Cs2GeI4 (space group Fmm2) by HSE06 with spin-orbit coupling -> Rashba parameter at the valence band maximum (HSE06) 0.14 eV Å, HSE06 overall share of conduction-band-edge spins along a single axis 100 %, E_g^dir − E_g (HSE06+SOC) 0.00 eV, overall weight of one spin axis in the VB-edge spin texture with the HSE06 hybrid functional 99 %, HSE06 VBM valley splitting 0.000 meV